Calculated properties

r2SCAN run on BaPdPtGa2 (P4/nmm, #129) finished: Bader volume averaged over Ba sites = 24.2 Å^3, Bader volume averaged over Pd sites = 21.7 Å^3, Bader volume averaged over Pt sites = 27.3 Å^3, Bader volume averaged over Ga sites = 16.0 Å^3
r2SCAN run on Sr2MgPd2Zn (Ibam) finished: Bader volume averaged over Sr sites = 22.2 Å^3, Bader volume averaged over Mg sites = 7.5 Å^3, Bader volume averaged over Pd sites = 38.6 Å^3, Bader volume averaged over Zn sites = 17.8 Å^3
r2SCAN run on K2Sn(BO3)2 (R-3m, #166) finished: Bader volume averaged over K sites = 17.3 Å^3, Bader volume averaged over Sn sites = 9.5 Å^3, Bader volume averaged over B sites = 1.7 Å^3, Bader volume averaged over O sites = 15.0 Å^3
r2SCAN+U run on Ag2CuCdCl6 (P1, #1) finished: Bader volume averaged over Ag sites = 20.7 Å^3, Bader volume averaged over Cu sites = 11.3 Å^3, Bader volume averaged over Cd sites = 16.2 Å^3, Bader volume averaged over Cl sites = 26.3 Å^3
r2SCAN run on Eu3Co2In15 (P4/mbm, #127) finished: Bader volume averaged over Eu sites = 21.9 Å^3, Bader volume averaged over Co sites = 15.4 Å^3, Bader volume averaged over In sites = 25.3 Å^3
r2SCAN run on Sr4Zn2In (R-3m, #166) finished: Bader volume averaged over Sr sites = 25.9 Å^3, Bader volume averaged over Zn sites = 48.0 Å^3, Bader volume averaged over In sites = 44.8 Å^3
r2SCAN run on YScZn (I4mm, #107) finished: Bader volume averaged over Y sites = 22.4 Å^3, Bader volume averaged over Sc sites = 18.7 Å^3, Bader volume averaged over Zn sites = 29.0 Å^3
r2SCAN+rVV10 run on Cs2LiAsBr6 (Fm-3m) finished: Bader volume averaged over Cs sites = 36.9 Å^3, Bader volume averaged over Li sites = 4.0 Å^3, Bader volume averaged over As sites = 15.5 Å^3, Bader volume averaged over Br sites = 36.3 Å^3
r2SCAN run on Sr2BiIrO6 (R-3, #148) finished: Bader volume averaged over Sr sites = 16.7 Å^3, Bader volume averaged over Bi sites = 16.6 Å^3, Bader volume averaged over Ir sites = 11.4 Å^3, Bader volume averaged over O sites = 13.6 Å^3
r2SCAN run on Ca7Tl3N2 (Cmmm, #65) finished: Bader volume averaged over Ca sites = 15.2 Å^3, Bader volume averaged over Tl sites = 48.6 Å^3, Bader volume averaged over N sites = 20.8 Å^3
r2SCAN run on L12 Cu3Au finished: Bader volume averaged over Cu sites = 11.3 Å^3, Bader volume averaged over Au sites = 18.1 Å^3
r2SCAN run on Th2CoC (Cmcm, #63) finished: Bader volume averaged over Th sites = 22.2 Å^3, Bader volume averaged over Co sites = 17.6 Å^3, Bader volume averaged over C sites = 17.1 Å^3